compound & space group & method & result \\
\hline
Si$_{1-x}$Ge$_x$ (x = 0.5625)/Si$_{1-x}$Ge$_x$ (x = 0.0625) heterostructure grown on Si$_{0.75}$Ge$_{0.25}$(001) & - & HSE06 + spin-orbit coupling & barrier height for electrons going from the first layer to the second layer -0.308 eV; barrier height for holes going from the first layer to the second layer 0.432 eV; calculated energy gap of the first layer 0.854 eV; calculated energy gap of the second layer 0.978 eV \\
orthorhombic Pt$_3$Ni$_2$Co$_3$ & Immm & r2SCAN & d ln M/d ln V 0.32; bulk modulus of elasticity 215 GPa \\